a tetragonal CdSiAs₂ (101)/tetragonal CuInSe₂ (101) stack was studied in HSE06 (remark: this method missed its lab check), where its valence offset (film less substrate) equals 0.38 eV and its conduction offset (film less substrate) equals 1.11 eV.

Within r2SCAN, Na₂Li₅Sn₄ (R3̄m) is found to have a permittivity at 633 nm (ε1) of 4.9 and a permittivity at 633 nm (ε2) of 12.

Within r²SCAN with the coupling to phonons, Sr₂Cu₂In (Immm) is found to have a Sommerfeld coefficient γ in r2SCAN, with any correction for spin-orbit coupling of 7.68 mJ/(mol K²).

Within r²SCAN+rVV10, Y2SnAs (R-3m) is found to have an absorption of a small sphere in water (400 to 700 nm) of 19 μm²/μm³ and an absorption of a small sphere in water (700 to 1350 nm) of 7.9 μm²/μm³.

Within revTPSS, antifluorite Mg₂Ge (Fm3̄m) is found to have a volume of 21.5 Å³/atom.

In0.875Ga0.125As/In0.8125Al0.1875As0.875P0.125 on GaSb(001) was studied in HSE06 + spin-orbit coupling, where its electron barrier from the first layer into the second equals 0.296 eV, its hole barrier from the first layer into the second equals 0.116 eV, its calculated first layer's gap equals 0.218 eV and its calculated second layer's gap equals 0.630 eV.

Ba₅Sr₂Ca₅ (C2/m) was studied in r2SCAN, where its density equals 2.72 g/cm³.

ZrAsSe (Immm) was studied in r2SCAN, where its field gradient Vzz (Zr) equals -3.13 ×10²¹ V/m², its field gradient's asymmetry (Zr) equals 0.46, its quadrupole coupling size (Zr) equals 13.3 MHz, its highest NQR line (Zr) equals 3.84 MHz, its field gradient Vzz (As) equals 21.1 ×10²¹ V/m² and its field gradient's asymmetry (As) equals 0.38.

Within r²SCAN+rVV10, CeAuBi₂ (P4/nmm) is found to have a states at the Fermi level of 0.46 per eV per atom.

Within r2SCAN, Zr2VPtN (P4/mmm) is found to have a sizes of spin moments (with spin-orbit coupling, V) of 1.44 μB.

Within BLYP, rutile (TiO₂) is found to have a calculated widest gap near the Fermi level of 1.836 eV and a calculated gap between filled and empty levels of 1.836 eV. Measurements on it find a band gap of 3.0 eV (rutile, bulk).

Sr₃Te₂S (101̄1) (P3̄m1) (half a plane of Sr termination above Te, Sr and S, from the bulk band edges) was studied in r²SCAN+rVV10, where its surface ionization energy equals 4.19 eV.

Within r²SCAN + spin-orbit coupling, Sc2FeRh5B2 (P4/mbm) is found to have a spin magnetisation of 0.42 T. Experiment gives it a saturation moment per atom of 0.33 μB (ordered Ti3Co5B2 type, maximum measured value).

Within r²SCAN+rVV10 with HSE06 band edges, the Cu₃Au (111)/1L GaTe contact (remark: this method failed a lab check: a barrier's change between two contacts, against spectra) is found to have an electron barrier of 0.570 eV and a hole barrier of 1.55 eV.

Within r2SCAN, YCo₂Ge₂ (I4/mmm) is found to have an electrons per atom (filled shells, Y 4d) of 2.1, a band centre from the Fermi level (filled shells, Y 4d) of -2.80 eV, an electrons per atom (filled shells, Co 3d) of 8.0, a band centre from the Fermi level (filled shells, Co 3d) of -1.92 eV, an electrons per atom (filled shells, Ge 4s) of 1.4 and a band centre from the Fermi level (filled shells, Ge 4s) of -9.43 eV.

N-type carriers in Ba₃SrCa₂W₂O₁₂ (P1) was studied in HSE06 + spin-orbit coupling, where its Seebeck coefficient at 900 K (doping 1e+18 per cm³) equals -734 μV/K, its Seebeck coefficient at 900 K (doping 1e+19 per cm³) equals -536 μV/K, its Seebeck coefficient at 900 K (doping 1e+20 per cm³) equals -338 μV/K and its Seebeck coefficient at 900 K (doping 1e+21 per cm³) equals -146 μV/K.

Within r2SCAN, LaNiC2 (Cc) is found to have a mean interband ε2 from 800 to 2500 nm of 17.

Within r2SCAN, Pt₄AlSi (P4/mmm) is found to have an absorption of a small sphere in water (400 to 700 nm) of 17 μm²/μm³ and an absorption of a small sphere in water (700 to 1350 nm) of 4.3 μm²/μm³.

Within PBEsol, TaAsSe (Immm) is found to have a density of states within about 0.2 eV of the Fermi level of 0.533 states/eV per atom.

La2Zn3Al5 (Ibam) was studied in r2SCAN, where its electrons per atom (filled shells, La 5d) equals 2.5, its band centre from the Fermi level (filled shells, La 5d) equals -2.24 eV, its electrons per atom (filled shells, La 4f) equals 0.1, its band centre from the Fermi level (filled shells, La 4f) equals -1.67 eV, its electrons per atom (filled shells, Zn 3d) equals 9.9 and its band centre from the Fermi level (filled shells, Zn 3d) equals -7.77 eV.

Within r²SCAN+rVV10, PdNF (P-1) is found to have a field gradient Vzz (N) of -4.58 ×10²¹ V/m², a field gradient's asymmetry (N) of 0.03, a quadrupole coupling size (N) of 2.26 MHz, a highest NQR line (N) of 1.71 MHz, a field gradient Vzz (F) of 12.1 ×10²¹ V/m² and a field gradient's asymmetry (F) of 0.59.

SrRuIrSn₂ (P4/nmm) was studied in r2SCAN, where its formation energy equals -0.39 eV/atom.

The (20-23) surface of Y4AsSe3 (P63/mmc) was studied in PBEsol, where its surface energy equals 0.97 J/m2.

C₁₈H₁₂O₁₄Yb₂ (P1̄) was studied in r²SCAN+rVV10, where its nearest neighbours (H–O) equals 0.98 Å, its nearest neighbours (H–C) equals 1.08 Å, its nearest neighbours (C–O) equals 1.25 Å, its nearest neighbours (C–C) equals 1.38 Å and its nearest neighbours (Yb–O) equals 2.20 Å.